compound, symmetry, method, result
Au1 F4 Rb2, P4/mmm, DFT (r2SCAN), average Rb Bader charge 0.91 e; average Au Bader charge 1.02 e; average F Bader charge -0.71 e
Al1 Ni6 Zn5, P2/m, DFT (r2SCAN), average Ni Bader charge -0.47 e; average Zn Bader charge 0.20 e; average Al Bader charge 1.84 e
S8 Ta5, P312, r2SCAN+rVV10, average Ta Bader charge 1.66 e; average S Bader charge -1.04 e
Nb8 W1, I4/mmm, DFT (r2SCAN), average Nb Bader charge 0.11 e; average W Bader charge -0.90 e
CsYZnTe3, Cmcm, r2SCAN+rVV10, average Cs Bader charge 0.79 e; average Y Bader charge 1.87 e; average Zn Bader charge 0.53 e; average Te Bader charge -1.06 e
Ga3 Mg4 Pd2, C2/m, DFT (r2SCAN), average Mg Bader charge 1.53 e; average Pd Bader charge -1.89 e; average Ga Bader charge -0.77 e
Ag1 Bi1 Cl6 Fr2, Fm-3m, r2SCAN+rVV10, average Fr Bader charge 0.89 e; average Ag Bader charge 0.66 e; average Bi Bader charge 1.71 e; average Cl Bader charge -0.69 e
Mg4 Si2 Sr1, P4_2/mnm, DFT (r2SCAN), average Sr Bader charge 1.36 e; average Si Bader charge -3.05 e
Cr5 Rh1, P4/mmm, DFT (r2SCAN), average Cr Bader charge 0.20 e; average Rh Bader charge -1.01 e
InSb, P42/mnm, r2SCAN+rVV10, average In Bader charge 0.54 e; average Sb Bader charge -0.54 e
Hf1 Mo2 O8, P-31c, r2SCAN+rVV10, average Hf Bader charge 2.82 e; average Mo Bader charge 2.78 e; average O Bader charge -1.05 e
O11 Sr3 Te4, P-1, DFT (r2SCAN), average Sr Bader charge 1.68 e; average Te Bader charge 2.29 e; average O Bader charge -1.29 e
H2 Se1 Tl2, C2/m, r2SCAN+rVV10, average Tl Bader charge 0.47 e; average H Bader charge -0.02 e; average Se Bader charge -0.90 e
Zr2RhAs, Amm2, DFT (r2SCAN), average Zr Bader charge 1.56 e; average Rh Bader charge -1.60 e; average As Bader charge -1.52 e
Mg2 Pt8 Sb1, P4/mmm, DFT (r2SCAN), average Mg Bader charge 1.66 e; average Pt Bader charge -0.53 e; average Sb Bader charge 0.90 e
La3 N4 Zr1, Cmmm, DFT (r2SCAN), average La Bader charge 1.69 e; average Zr Bader charge 2.21 e; average N Bader charge -1.82 e